Computed values

Compound & Space group & Functional & Remark & Result \\
\hline
vacancy-ordered double perovskite Rb$_{2}$PtBr$_{6}$ & - & DFT (PBEsol) & - & cell volume V (Z = 4) 1098 Å³ \\
BaAg$_{2}$GeSe$_{3}$S & Cm & r2SCAN meta-GGA & - & volume of the unit cell (Z = 2) 417.4 Å³ \\
Cd$_{3}$BeSe$_{4}$ & Cmmm & DFT (PBEsol) & - & volume of the conventional unit cell (Z = 2) 336.0 Å³; volume per atom 21.00 Å³ \\
tetragonal SiS$_{2}$ & I$\bar{4}$2d & r2SCAN meta-GGA & - & unit cell volume (12 atoms) 267.2 Å³ \\
Hg2Mg5CdTe8 & Pm & PET-OMat-S (machine-learned potential) & - & cell volume (16 atoms) 565.4 Å³ \\
CoIr3C & P4/mmm & DFT-LDA & - & cell volume V (Z = 1) 59.97 Å³ \\
MnCuAu$_{14}$ & Amm2 & r2SCAN meta-GGA & - & volume of the unit cell (32 atoms) 547.8 Å³ \\
Au$_{5}$Ag & P$\bar{6}$2m & TM & - & cell volume 102.3 Å³; number of atoms in the cell 6 \\
Cd$_{4}$TeSe$_{3}$ & P$\bar{4}$3m & BLYP & - & unit cell volume 259.1 Å³; number of formula units Z 1 \\
C2H4N2O4 & P-1 & r2SCAN+rVV10 & - & unit cell volume 446.4 Å³; number of formula units Z 4; volume per atom 9.300 Å³ \\
HfTiCrSi2 & Cmmm & SevenNet-0 (machine-learned potential) & doubtful: it relaxed to a cell whose proportions differ from the given one's by over 8% & cell volume V 303.9 Å³; number of formula units Z 4 \\
Co$_{3}$Sn$_{5}$Ge & C2/m & r2SCAN meta-GGA & - & cell volume V 742.3 Å³; number of atoms in the cell 36 \\
La$_{7}$Co$_{2}$In$_{3}$ & Cmmm & r2SCAN meta-GGA & - & volume of the unit cell 717.1 Å³; number of formula units Z 2 \\
AlBNAs & P-6m2 & PBE+D3 & - & unit cell volume (4 atoms) 66.37 Å³ \\
Nb$_{3}$Mo$_{3}$SnGe & R3 & r2SCAN meta-GGA & - & conventional cell volume (hexagonal axes) 401.3 Å³; number of formula units Z 3 \\
Ba2Sr2In3GaAl4 & I4mm & HSE06 hybrid DFT & - & cell volume 703.5 Å³; number of atoms in the cell 24; volume per atom 29.31 Å³ \\
As2Se3 & Pnma & DFT (PBEsol) & - & volume of the unit cell (Z = 4) 472.5 Å³ \\
In$_{12}$Ga$_{11}$Si$_{2}$P$_{23}$ & P3m1 & HSE06 hybrid DFT & - & unit-cell volume (Z = 1) 1106 Å³; volume per atom 23.04 Å³ \\
NaCuC$_{2}$ & P4/mmm & DFT (PBEsol) & - & cell volume V 67.94 Å³; number of formula units Z 1 \\
Li$_{7}$Ag$_{5}$S$_{6}$ & C2 & r2SCAN+rVV10 & - & unit cell volume (Z = 2) 612.0 Å³ \\
La$_{5}$Ni$_{3}$Fe$_{3}$O$_{18}$ & Cm & r2SCAN+U & - & unit cell volume (58 atoms) 678.0 Å³ \\
Ta$_{2}$VFe$_{3}$ & P6$_{3}$/mmc & PET-OMat-S (machine-learned potential) & - & volume of the unit cell 160.0 Å³; number of formula units Z 2 \\
PbTh3Si4O16 & P1 & r2SCAN+rVV10 & - & cell volume 289.2 Å³; number of atoms in the cell 24 \\
InAl$_{2}$N$_{3}$ & Cc & r2SCAN+D3(BJ) & - & unit cell volume (24 atoms) 283.2 Å³ \\